| compound | symmetry | functional | volume per atom [Å^3/atom] |
|---|---|---|---|
| orthorhombic copper(I) dicyanamide (CuC2N3) | Pnma | DFT-r2SCAN | 13.6 |